First-principles data

HfSrSi2O7 (#5); DFT-r2SCAN; abs(CQ) for Hf: 1219 MHz; highest zero-field quadrupole resonance frequency of the Hf nuclei: 257 MHz; silicon electric field gradient (Vzz): 2.39 ×10²¹ V/m²; asymmetry parameter η of the Si EFG tensor: 0.97